DFT results

Q: What does r²SCAN+DMFT at 600 K with a fixed double counting give for Fe2Ni (space group Cmcm)?
A: The relative change in resistivity for a tenfold reduction in the assumed scattering rate is 6 %, the DMFT-calculated S²/ρ in the PM phase at 600 K is 0.0 μW/(cm K²) and the electronic thermal conductivity κe in the paramagnetic state at 600 K from DMFT is 17.6 W/(m K).